Simulation summary

Fr2TlAlF6 in Fm-3m by PET-MAD-S 1.6 (machine-learned potential) => formation energy -3.20 eV atom⁻¹
Ba2GaIrN in P4/mmm by r²SCAN+rVV10 => formation energy -0.53 eV atom⁻¹
Sb3Sc2Y in I4/mmm by r²SCAN+SOC (remark: doubtful: it includes the strain energy of another functional's geometry) => formation energy -1.21 eV atom⁻¹
AlB3NP3 in Amm2 by r²SCAN => formation energy -0.52 eV atom⁻¹
Al4GeSiO10 in Amm2 by SevenNet-0+D3(BJ) (machine-learned potential) => formation energy -2.77 eV atom⁻¹
Ba5SSe4 in Immm by r²SCAN+rVV10 => formation energy -2.40 eV atom⁻¹
TiTaFeCoAs2 in P21/m by r²SCAN => formation energy -0.52 eV atom⁻¹
stannite AZTS by LDA => formation energy -0.44 eV atom⁻¹
Ca2O12Pd2SeTe in C2 by r²SCAN+rVV10 => formation energy -1.46 eV atom⁻¹
YZr3 in Pmm2 by HSE (remark: doubtful: it includes the strain energy of another functional's geometry) => formation energy 0.07 eV atom⁻¹
Bi3LaTe6 in P21/m by r²SCAN+rVV10 => formation energy -0.65 eV atom⁻¹
Hg2Pb3Se3Te2 in Cm by GGA-PBEsol => formation energy -0.28 eV atom⁻¹